First-principles data

compound & space group & system & observed & method & result \\
\hline
WS2 with 10^20.5 niobium dopant atoms per cubic centimetre, synthesized at 1100 °C with the anion share set to 0.9 & - & - & - & VASP (PBEsol) & log10 p (cm^-3) 20.50; supersaturation (μ − μ_sat) -0.372 eV \\
Cs3 N3 Se1 & P-42_1m & - & - & r2SCAN & density 3.58 g/cc; decomposition energy (negative if stable) 27 meV per atom; E_coh 3.34 eV/atom \\
As1 Si2 Te1 Zr2 & P4mm & - & - & r2SCAN+rVV10 & spectral width of the hyperbolic region 0.00 eV; chroma 3; L* colour parameter 76; red–green coordinate a* 3; b* 0.00; plasma energy (minimum over polarisation directions) 2.21 eV \\
BaGaGeH & P3m1 & - & - & PBEsol & V/N 20.4 A^3/atom \\
Mg2Ge3O8 & C2/m & (100) surface, 14.6 Å film & - & MACE-MPA-0+D3(BJ) (machine-learned potential) & surface energy 1.23 J m-2 \\
Au1 C2 Li1 & P-6m2 & - & - & HSE06 & theoretical lowest direct bandgap 2.51 eV \\
H4 In1 Rb1 & I4_1/a & window: 1500 3000 & - & PBEsol & highest zone-centre vibrational wavenumber excluding the longitudinal-optical (LO) shift 1665 cm-1 \\
scheelite-type KTcO4 & I4_1/a & - & - & r2SCAN & r2SCAN electronic dielectric constant 2.71 \\
Bi1 Pd1 & R3 & - & - & r2SCAN & magnetic moment per atom 0.00 μB per atom \\
NiAs2 & Fm-3m & - & NiAs2 (rammelsbergite, Pnnm): density 7.091 g/cm³ (300 K) & PBEsol & density 7.18 g/cc; DOS at the Fermi level 0.30 per eV per atom \\
In4 P2 S3 & Imm2 & - & - & HSE06 & theoretical lowest direct bandgap 1.73 eV \\
rhombohedral GeTe & - & - & density 6.14 g/cm³ & r2SCANh & theoretical lowest direct bandgap 1.20 eV; density 5.92 g/cc \\